DFT results

MnSrSi (P4/nmm) / r2SCAN+rVV10 / unit-cell volume: 138.8 Å³ / number of atoms in the cell: 6
Hf2InN (P63/mmc) / DFT (r2SCAN) / cell volume V: 133.9 Å³ / number of atoms in the cell: 8
Y2Ba3S6 (I4/mmm) / r2SCAN-L / volume of the unit cell: 661.3 Å³ / number of formula units Z: 2
EuTiO3 (Pm-3m) / DFT (r2SCAN) / volume of the unit cell (Z = 1): 59.30 Å³
Sn2Mn3V3 (P-6m2) / DFT-PBEsol / unit cell volume: 112.7 Å³ / number of atoms in the cell: 8
C12H8Br2O2S (C2/c) / r2SCAN+rVV10 / unit-cell volume (100 atoms): 1216 Å³ / volume per atom: 12.16 Å³
GaRhCoMg (F-43m) / DFT (r2SCAN) / volume of the conventional unit cell (Z = 4): 215.2 Å³ / volume per atom: 13.45 Å³
CoC4N3 (C2/m) / r2SCAN+rVV10 / unit cell volume: 399.7 Å³ / number of formula units Z: 4 / volume per atom: 12.49 Å³